Calculated properties

[r2SCAN+U] CuNi2P2O8 (P-1): shortest P–O bond length = 1.51 Å, shortest Cu–O bond length = 1.91 Å, shortest Ni–O bond length = 2.00 Å
[r2SCAN+D3(BJ)] Mg3CaSe4 (Cm), -1.2% uniaxial deformation along [010]: V/N = 27.8 A^3/atom
[HSE06] Pb2CaBaCl8 (Pmmm): theoretical band gap = 4.27 eV
[DD-RSH-CAM] bixbyite In2O3, W substitutional on In (W_In), 24d site (0.28, 0, 0.25): E_ZPL (hole capture, initial charge +2) = 2.85 eV, Franck–Condon shift for hole capture at charge +2 = 1.07 eV, mean phonon energy E_ph for capture of a hole by the +2 charge state = 77 meV, lower limit of the Huang-Rhys parameter for hole capture at q = +2 = 13.9, classical barrier for nonradiative hole capture in charge state +2 = 0.74 eV, emission maximum assuming radiative hole capture by a center of charge +2 = 1.78 eV
[vdW-DF3-opt2] Cd2AsI (I-42d), at 1 GPa: theoretical band gap = 0.50 eV
[OFR2] TlRbF2 (Pmmn), 2:2 superlattice (remark: doubtful: it includes the strain energy of another functional's geometry): enthalpy of formation = -2.13 eV atom⁻¹
[r2SCAN] Li3CeNp2S6 (C2/m): enthalpy of formation = -1.95 eV atom⁻¹
[r2SCAN+SOC] Ca3Si2O7 (P21/c), n-type carriers: Seebeck coefficient S at T = 900 K and doping concentration 1e+18 cm⁻³ = -559 μV K⁻¹, Seebeck coefficient S at T = 900 K and doping concentration 1e+19 cm⁻³ = -362 μV K⁻¹, Seebeck coefficient S at T = 900 K and doping concentration 1e+20 cm⁻³ = -176 μV K⁻¹
[r2SCAN shifted to the HSE06 gap] PbAgNaF6 (P42nm): ordinary refractive index at 589 nm = 1.87, index of refraction along c at a wavelength of 589 nm = 1.74
[Boltzmann equation in r2SCAN+rVV10, with Be's mass set to 3] zincblende BeSe, temperature: 300, mass of: Be, mass: 3.0: κ_l,avg (300 K, BTE, r2SCAN, mass of one element modified) = 107.05 W/mK, lattice thermal conductivity along the most conductive direction at 300 K (BTE, r2SCAN, atomic mass of one element changed) = 107.05 W/mK, smallest principal component of the lattice thermal conductivity tensor at 300 K from the Boltzmann transport equation with r²SCAN and a modified mass for one element = 107.05 W/mK, ratio of κ_ph along the most conductive direction to that along the least conductive at 300 K with one element assigned a different mass (Boltzmann transport, r²SCAN meta-GGA) = 1.00, isotopically pure average lattice thermal conductivity at 300 K (r2SCAN, BTE, one element's mass changed) = 197.70 W/mK, mean relative phonon linewidth at 300 K (BTE, r2SCAN, one element's mass changed) = 0.47 %
[r2SCAN+rVV10] amorphous Hf63Y37 oxide (remark: a learned potential made the glass): density ρ = 7.899 g/cm3, Young's modulus of elasticity = 136.984 GPa, average cation CN = 6.465, mean bond length = 2.183 Å, energy of formation = -3.793 eV atom⁻¹
[r2SCAN] rock-salt NbC (Fm-3m), C and Nb on each other's sites, charge: 0: antisite pair formation energy (nearby sites) = 14.26 eV
[HSE06] PuRb2Br2Cl4 (C2/m): theoretical band gap = 2.65 eV
[r2SCAN] PtPdBaO6 (P312), absolute temperature 300 K: 3rd-order/2nd-order force ratio in percent for thermal displacements with classical statistics = 14, percent of heat-carrying phonon scattering due to four-phonon processes = 7, percentage contribution of tunneling to thermal conductivity = 2
[r2SCAN] Zn5HfY4 (P4/mmm): per-atom electron population of the occupied Y(4d) states = 2.5, occupied Y 4d band centre relative to E_F = -1.76 eV, per-atom electron population of the occupied Hf(5d) states = 3.5, occupied Hf 5d band centre relative to E_F = -1.87 eV, per-atom electron population of the occupied Zn(3d) states = 9.9, occupied Zn 3d band centre relative to E_F = -7.23 eV
[HSE06] Sc0.9In0.1TaO4 (P2/c), randomly substituted solid solution: theoretical band gap with SOC = 5.77 eV, theoretical bandgap bowing coefficient b = 0.52 eV